Simulation summary

At the DFT-HSE06 level, the (010) surface plane of Ca2GaAl2 [C2/m] (film thickness 4.5 Å) (remark: doubtful: it includes the strain energy of another functional's geometry) shows a surface energy of 0.88 J m⁻².